Computed values

We ran HSE06 on MgZr<sub>4</sub>O<sub>9</sub> (No. 12) and found that its computed least direct gap is 5.37 eV.
When LaAsOSe<sub>2</sub> (No. 129) is calculated with HSE06, the computed least direct gap is 0.51 eV and the computed band gap with spin-orbit coupling is 0.44 eV.
When Na<sub>2</sub>TlFeF<sub>6</sub> (No. 146) is calculated with HSE06, the computed least direct gap is 4.18 eV and the computed band gap with spin-orbit coupling is 4.15 eV.
When BaB<sub>4</sub>C<sub>2</sub>N<sub>2</sub> (No. 64) is calculated with HSE06, the computed least direct gap is 0.90 eV and the computed band gap with spin-orbit coupling is 0.90 eV.